Calculations on CuZnGaS3 in C2221 with DFT-r2SCAN (remark: the crystal is unstable) yield a −ΔE_rxn for O₂ uptake of 4.09 eV per molecule.